First-principles data

GaSe/WSeTe heterobilayer | HSE06 with r²SCAN's spin-orbit shift | theoretical energy gap of the bottom layer 1.493 eV | theoretical energy gap of the top layer 2.983 eV